DFT results

Within r²SCAN, the rubidium cadmium lanthanum fluoride RbCdLaF6 (space group P312) is found to have a lowest optical-branch frequency at the BZ center (negative for an imaginary mode) of 14.95 1/cm, an ε∞ (isotropic average) of 2.019, a zero-frequency electronic refractive index (directional average) of 1.421 and a birefringence (ne − no) of -0.073.
R-3m CaCN2(01-12) on Pa-3 ZnSe2(110) was studied in r²SCAN+rVV10 with HSE06 band edges, where its valence band discontinuity ΔEv (positive if higher in the film) equals -0.97 eV and its conduction band discontinuity ΔEc (positive if higher in the film) equals 2.23 eV.
Within r²SCAN with spin–orbit coupling, the rubidium barium zinc fluoride RbBaZnF6 (space group Imma) is found to have a m_orb(Zn) for M ∥ b of 0.010 Bohr magnetons and a Zn orbital moment for magnetization along the c axis of 0.011 Bohr magnetons.
the Sc-Al-Ga compound Sc2AlGa (space group Fm-3m) was studied in PET-OMat-S (machine-learned potential), where its lowest optical-branch frequency at the BZ center (negative for an imaginary mode) equals 178.5 1/cm.
the barium strontium iron oxide BaSr2Fe2O6 (space group I4/mmm) was studied in r²SCAN+U, where its total magnetic moment per atom equals 0.00 μB per atom.
Mg4HgS5 (space group R3m) was studied in HSE06, where its calculated bandgap energy equals 2.28 eV.
Within r²SCAN, the Hf2Ti3CN4(110) surface (space group I4mm) (thickness t = 4.4 Å) is found to have a work function Φ of 2.94 eV.
Eu at the Ba position in BABF (space group P-62c) was studied in r²SCAN with HSE06 band edges, where its zero-phonon line energy E_ZPL for capture of an electron by the defect with charge +1 equals 5.48 eV, its lattice reorganization energy λ (e⁻ capture, initial q = +1) equals 1.05 eV, its average phonon energy for electron capture in charge state +1 equals 58 meV, its lower bound on the Huang–Rhys factor S for electron capture in charge state +1 equals 18.1, its classical NMP barrier (e⁻ capture, initial charge state +1) equals 4.67 eV and its free-to-bound emission peak (radiative electron capture, initial q = +1) equals 4.43 eV.